Simulation summary

formula	symmetry	case	theory	remark	result
CuAuS4	#13	electrons	HSE06 with spin–orbit coupling	-	S at carrier concentration 1e+18 cm⁻³ and T = 600 K -648 uV/K; S at carrier concentration 1e+19 cm⁻³ and T = 600 K -461 uV/K; S at carrier concentration 1e+20 cm⁻³ and T = 600 K -274 uV/K; S at carrier concentration 1e+21 cm⁻³ and T = 600 K -104 uV/K
SC16 gallium arsenide	#205	holes	r2SCAN with spin–orbit coupling	The undoped crystal's own electrons and holes change the coefficient by 10 μV/K or more up to 10¹⁹ per cm³ at 300 K, up to 10¹⁹ at 600 K and up to 10²⁰ at 900 K, and the second set's often at heavier doping and lower temperature too. Those values, of which some even have their sign reversed, hang on the gap, and on giving electrons and holes the same relaxation time. r2SCAN can close a real gap	S at carrier concentration 1e+18 cm⁻³ and T = 600 K -64 uV/K; S at carrier concentration 1e+19 cm⁻³ and T = 600 K 40 uV/K; S at carrier concentration 1e+20 cm⁻³ and T = 600 K 155 uV/K; S at carrier concentration 1e+21 cm⁻³ and T = 600 K 59 uV/K
K2Pt	#225	holes	HSE06 with spin–orbit coupling	The holes are so heavy that they may hop rather than move in bands, which the calculation assumes	S at carrier concentration 1e+18 cm⁻³ and T = 600 K 900 uV/K; S at carrier concentration 1e+19 cm⁻³ and T = 600 K 702 uV/K; S at carrier concentration 1e+20 cm⁻³ and T = 600 K 504 uV/K; S at carrier concentration 1e+21 cm⁻³ and T = 600 K 307 uV/K
BiInO4	#13	holes	r2SCAN with spin–orbit coupling	The undoped crystal's own electrons and holes change the coefficient by 10 μV/K or more up to 10¹⁹ per cm³ at 300 K, up to 10²⁰ at 600 K and up to 10²¹ at 900 K, and the second set's often at heavier doping and lower temperature too. Those values, of which some even have their sign reversed, hang on the gap, and on giving electrons and holes the same relaxation time. r2SCAN usually makes a gap too narrow. HSE06 gives these bands a gap of 1.16 eV	S at carrier concentration 1e+18 cm⁻³ and T = 600 K -168 uV/K; S at carrier concentration 1e+19 cm⁻³ and T = 600 K -152 uV/K; S at carrier concentration 1e+20 cm⁻³ and T = 600 K 308 uV/K; S at carrier concentration 1e+21 cm⁻³ and T = 600 K 259 uV/K
LiY(CN2)2	Pbcn	holes	HSE06 with spin–orbit coupling	-	S at carrier concentration 1e+18 cm⁻³ and T = 600 K 728 uV/K; S at carrier concentration 1e+19 cm⁻³ and T = 600 K 530 uV/K; S at carrier concentration 1e+20 cm⁻³ and T = 600 K 335 uV/K; S at carrier concentration 1e+21 cm⁻³ and T = 600 K 160 uV/K
ordered Mg0.5Cd0.5Te	#31	electrons	r2SCAN with spin–orbit coupling	-	S at carrier concentration 1e+18 cm⁻³ and T = 600 K -356 uV/K; S at carrier concentration 1e+19 cm⁻³ and T = 600 K -173 uV/K; S at carrier concentration 1e+20 cm⁻³ and T = 600 K -62 uV/K
Ag2HgSiTeS3	#8	holes	HSE06 with spin–orbit coupling	-	S at carrier concentration 1e+18 cm⁻³ and T = 600 K 645 uV/K; S at carrier concentration 1e+19 cm⁻³ and T = 600 K 447 uV/K; S at carrier concentration 1e+20 cm⁻³ and T = 600 K 254 uV/K; S at carrier concentration 1e+21 cm⁻³ and T = 600 K 89 uV/K
Bi2Cu2O2SeS	#99	electrons	HSE06 with spin–orbit coupling	-	S at carrier concentration 1e+18 cm⁻³ and T = 600 K -468 uV/K; S at carrier concentration 1e+19 cm⁻³ and T = 600 K -280 uV/K; S at carrier concentration 1e+20 cm⁻³ and T = 600 K -134 uV/K